Computed values

r²SCAN gives Nb2Be17 (R-3m) a total spin moment of 0.00 μB/formula unit.
r²SCAN predicts that orthorhombic Cs₂SrI₄ (Pbam, no. 55) has a magnetic moment of 0.00 μB per formula unit.